DFT results

According to DFT-r2SCAN, LaIr2 (Fd-3m) has a root-mean-square Fermi speed ⟨v_F²⟩^(1/2) of 3.99 10⁵ m/s, a Drude plasma frequency for E ∥ a of 2.51 eV, a Drude plasma frequency for E ∥ b of 2.51 eV and a Drude plasma frequency for E ∥ c of 2.51 eV.